First-principles data

- BaZn2GaSn in I4mm: PBEsol volume of the unit cell 229.6 Å³, number of atoms in the cell 10
- SrCu2SiSe4 in I-42m: r2SCAN+rVV10 volume of the unit cell 359.4 Å³, number of atoms in the cell 16
- N₃Ta₂V in R32, no. 155: r2SCAN volume of the unit cell (hexagonal axes, 18 atoms) 181.6 Å³
- GeNaO₅Sb in C2/c, no. 15: HSE06 volume of the unit cell (Z = 4) 397.4 Å³, volume per atom 12.42 Å³
- IrPt₂Rh₃Ru in Cm, no. 8: HSE12s volume of the unit cell (Z = 2) 193.9 Å³
- Al₂As₄SnZn in I4̄2m, no. 121: r2SCAN volume of the unit cell 384.0 Å³, number of atoms in the cell 16
- K₂NbO₆Ta in Fm3̄m, no. 225: r2SCAN volume of the unit cell 510.6 Å³, number of atoms in the cell 40
- Ta3Co20B6 in Fm-3m: r2SCAN volume of the unit cell 1162 Å³, number of atoms in the cell 116, volume per atom 10.02 Å³
- Cu4GeSiO8 in P3m1: MACE-MPA-0 (machine-learned potential) volume of the unit cell 154.2 Å³, number of formula units Z 1
- AsGePPbSn in P1, no. 1: optB86b-vdW volume of the unit cell 134.1 Å³, number of atoms in the cell 5
- Hg₅Se₂Te₃ in Imm2, no. 44: r2SCAN volume of the unit cell 661.8 Å³, number of formula units Z 2
- Ge₂P₂Te in P3̄m1, no. 164: LDA volume of the unit cell (5 atoms) 110.1 Å³
- Ir₃Mo₄Pt in Fmm2, no. 42: PBEsol volume of the unit cell 466.9 Å³, number of formula units Z 4
- IrAl3 in Cmcm: PET-OMAD-S (machine-learned potential) volume of the unit cell 239.3 Å³, number of formula units Z 4
- chalcopyrite-type zinc tin diphosphide: r2SCAN volume of the unit cell 361.6 Å³, number of formula units Z 4
- ZnSiN2 in R3m: PBE volume of the unit cell (hexagonal axes, Z = 3) 129.5 Å³, volume per atom 10.79 Å³
- Ir₂Ru₅V in Amm2, no. 38: r2SCAN volume of the unit cell (16 atoms) 217.3 Å³
- F₆MnSn₂ in P3̄m1, no. 164: r2SCAN+U+rVV10 volume of the unit cell 135.6 Å³, number of atoms in the cell 9, volume per atom 15.07 Å³
- AgBaCl₆La in P3̄1c, no. 163: r2SCAN+rVV10 volume of the unit cell (18 atoms) 572.2 Å³, volume per atom 31.79 Å³
- BiGeSe2I in C2/m: r2SCAN+D4 volume of the unit cell (Z = 4) 583.4 Å³
- Al₂Nb₅W in P4̄m2, no. 115: PBEsol volume of the unit cell (Z = 1) 133.4 Å³, volume per atom 16.68 Å³
- AlAsGaSb in R3m, no. 160: r2SCAN+rVV10 volume of the unit cell (hexagonal axes) 309.7 Å³, number of atoms in the cell 12
- fcc zirconium: r2SCAN volume of the unit cell (4 atoms) 93.32 Å³
- Cs₂NaSb₂Sc in Ibam, no. 72: r2SCAN+rVV10 volume of the unit cell (Z = 4) 928.8 Å³